According to r²SCAN, ScBiPo3 (C2/m) has a density ρ of 8.07 g/cm³, an energy relative to the most stable decomposition products of 35 meV atom⁻¹ and a crystal binding energy relative to isolated atoms of 3.17 eV/atom. According to r²SCAN, RbBaGdH6 (P-6) has a density ρ of 4.52 g/cm³, an energy relative to the most stable decomposition products of 17 meV atom⁻¹ and a crystal binding energy relative to isolated atoms of 2.86 eV/atom. At the r2SCAN+rVV10 level, chalcopyrite copper gallium sulfide (I-42d) shows a density ρ of 4.46 g/cm³, an energy relative to the most stable decomposition products of -67 meV atom⁻¹ and a crystal binding energy relative to isolated atoms of 4.04 eV/atom. Measurements on CuGaS2 (I-42d) find a density of 4.35 g/cm³ (chalcopyrite). According to r²SCAN, Li2MgTiO4 (Pmn2_1) has a density ρ of 2.82 g/cm³ and a crystal binding energy relative to isolated atoms of 5.46 eV/atom. According to r²SCAN, CaNi3In2 (P6/mmm) has a density ρ of 7.10 g/cm³, an energy relative to the most stable decomposition products of 59 meV atom⁻¹, a crystal binding energy relative to isolated atoms of 3.71 eV/atom and a DOS at E_F of 0.45 per eV per atom. According to r²SCAN, SrNiAsH2 (P6_3/mmc) has a density ρ of 5.50 g/cm³, an energy relative to the most stable decomposition products of -19 meV atom⁻¹, a crystal binding energy relative to isolated atoms of 3.42 eV/atom and a DOS at E_F of 0.26 per eV per atom. At the r²SCAN level, NaLiTmTl5 (P4/mmm) shows a density ρ of 9.70 g/cm³, an energy relative to the most stable decomposition products of 63 meV atom⁻¹ and a DOS at E_F of 0.45 per eV per atom. At the r²SCAN level, sodium orthovanadate (I-42m) shows a density ρ of 2.59 g/cm³, an energy relative to the most stable decomposition products of 22 meV atom⁻¹ and a crystal binding energy relative to isolated atoms of 4.73 eV/atom. As measured, Na3VO4 (cubic) has a density of 2.722 g/cm³.